First-principles data

At the r²SCAN level, La6NiRh2 (P2_1/c) shows a net magnetic moment of 0.09 μB/atom.

At the r²SCAN+rVV10 level, ScP2Se6 (R3) shows a net magnetic moment of 0.11 μB/atom.

At the r²SCAN+rVV10 level, CsUTe2Cl (P2_1/m) shows a net magnetic moment of 0.00 μB/atom.

According to revTPSS, Ca3Pd4Bi8 (Pbam) has a net magnetic moment of 0.00 μB/atom.